DFT results

| compound | space group | method | spin magnetisation [T] |
|---|---|---|---|
| Li₆CrO₅Br | I4̄m2 | r2SCAN with spin–orbit coupling | 0.08 |